Computed values

Task: estimate the DFT (r2SCAN) result for Li3ZnNb4O12 (No. 1).
Answer: net moment 0.00 μB per formula unit

Q: What does DFT (r2SCAN) give for CaCoCrWSe6 (No. 156) (remark: the magnetic order is undecided)?
A: The total spin moment is 3.0 μB/formula unit.

Task: estimate the r²SCAN+rVV10 result for TlAu2I3 (C2/m).
Answer: magnetic moment 0.00 μB per formula unit

Task: estimate the DFT (r2SCAN) result for Ruddlesden–Popper Sr3V2O7 (I4/mmm).
Answer: magnetic moment 0.00 μB/formula unit